Crystal, Symmetry, Theory, Result
La4Sb2PS, P2/m, r²SCAN+rVV10, zz component of the P electric-field-gradient tensor in its principal axis system -0.52 ×10²¹ V/m²; EFG asymmetry (P) 0.77; zz component of the S electric-field-gradient tensor in its principal axis system -0.95 ×10²¹ V/m²; EFG asymmetry (S) 0.70; S quadrupolar coupling constant CQ (absolute value) 1.59 MHz; highest NQR transition frequency for S 0.857 MHz
tetragonal HfPd₁₄Zn, "P4/mmm, no. 123", DFT (r2SCAN), zz component of the Hf electric-field-gradient tensor in its principal axis system -3.84 ×10²¹ V/m²; EFG asymmetry (Hf) 0.00; Hf quadrupolar coupling constant CQ (absolute value) 313 MHz; highest NQR transition frequency for Hf 67.1 MHz; zz component of the Zn electric-field-gradient tensor in its principal axis system -0.26 ×10²¹ V/m²; EFG asymmetry (Zn) 0.00
tetragonal TiPd₂Bi, "P4/mmm, no. 123", DFT (r2SCAN), zz component of the Ti electric-field-gradient tensor in its principal axis system 3.24 ×10²¹ V/m²; EFG asymmetry (Ti) 0.00; Ti quadrupolar coupling constant CQ (absolute value) 19.3 MHz; highest NQR transition frequency for Ti 4.14 MHz; zz component of the Pd electric-field-gradient tensor in its principal axis system -6.49 ×10²¹ V/m²; EFG asymmetry (Pd) 0.00
tetragonal CaAgFeF₆, "P4₂nm, no. 102", r²SCAN+U, zz component of the Ag electric-field-gradient tensor in its principal axis system -3.38 ×10²¹ V/m²; EFG asymmetry (Ag) 0.75; zz component of the Ca electric-field-gradient tensor in its principal axis system 1.48 ×10²¹ V/m²; EFG asymmetry (Ca) 0.14; Ca quadrupolar coupling constant CQ (absolute value) 1.46 MHz; highest NQR transition frequency for Ca 0.313 MHz
CuTeSeCl, P21/c, r²SCAN+rVV10, zz component of the Se electric-field-gradient tensor in its principal axis system -38.9 ×10²¹ V/m²; EFG asymmetry (Se) 0.63; zz component of the Cl electric-field-gradient tensor in its principal axis system -6.70 ×10²¹ V/m²; EFG asymmetry (Cl) 0.80; Cl quadrupolar coupling constant CQ (absolute value) 13.2 MHz; highest NQR transition frequency for Cl 7.29 MHz
tetragonal Ba₃Hf₂O₅S₂, "I4/mmm, no. 139", DFT (r2SCAN), zz component of the Hf electric-field-gradient tensor in its principal axis system 5.42 ×10²¹ V/m²; EFG asymmetry (Hf) 0.00; Hf quadrupolar coupling constant CQ (absolute value) 441 MHz; highest NQR transition frequency for Hf 94.6 MHz; zz component of the S electric-field-gradient tensor in its principal axis system 2.82 ×10²¹ V/m²; EFG asymmetry (S) 0.00
hexagonal Hf₃Ni₂PtZn₃, "P6̄2m, no. 189", DFT (r2SCAN), zz component of the Hf electric-field-gradient tensor in its principal axis system -5.03 ×10²¹ V/m²; Hf quadrupolar coupling constant CQ (absolute value) 410 MHz; highest NQR transition frequency for Hf 87.9 MHz; zz component of the Ni electric-field-gradient tensor in its principal axis system 6.35 ×10²¹ V/m²; EFG asymmetry (Ni) 0.00
CaLaCuTe3, Cmcm, r²SCAN+rVV10, zz component of the Ca electric-field-gradient tensor in its principal axis system -1.45 ×10²¹ V/m²; EFG asymmetry (Ca) 0.06; Ca quadrupolar coupling constant CQ (absolute value) 1.43 MHz; highest NQR transition frequency for Ca 0.306 MHz; zz component of the La electric-field-gradient tensor in its principal axis system 1.30 ×10²¹ V/m²; EFG asymmetry (La) 0.80
tetragonal Zr₂Pd₂Bi, "P4/mbm, no. 127", DFT (r2SCAN), zz component of the Zr electric-field-gradient tensor in its principal axis system -8.28 ×10²¹ V/m²; EFG asymmetry (Zr) 0.82; Zr quadrupolar coupling constant CQ (absolute value) 35.2 MHz; highest NQR transition frequency for Zr 9.60 MHz; zz component of the Pd electric-field-gradient tensor in its principal axis system 5.12 ×10²¹ V/m²; EFG asymmetry (Pd) 0.62
orthorhombic La₃GeBi, "Cmcm, no. 63", r²SCAN+rVV10, zz component of the Ge electric-field-gradient tensor in its principal axis system 5.23 ×10²¹ V/m²; EFG asymmetry (Ge) 0.08; Ge quadrupolar coupling constant CQ (absolute value) 24.8 MHz; highest NQR transition frequency for Ge 4.13 MHz; zz component of the Bi electric-field-gradient tensor in its principal axis system -18.1 ×10²¹ V/m²; EFG asymmetry (Bi) 0.42
LiCa2Fe2N3, C2/c, DFT (r2SCAN), zz component of the Li electric-field-gradient tensor in its principal axis system -0.44 ×10²¹ V/m²; EFG asymmetry (Li) 0.01; Li quadrupolar coupling constant CQ (absolute value) 0.428 MHz; highest NQR transition frequency for Li 0.214 MHz; zz component of the Ca electric-field-gradient tensor in its principal axis system 2.27 ×10²¹ V/m²; EFG asymmetry (Ca) 0.92
monoclinic PdTe₂Se₂, "C2/m, no. 12", r²SCAN+rVV10, zz component of the Te electric-field-gradient tensor in its principal axis system 40.8 ×10²¹ V/m²; EFG asymmetry (Te) 0.61; zz component of the Se electric-field-gradient tensor in its principal axis system 33.1 ×10²¹ V/m²; EFG asymmetry (Se) 0.91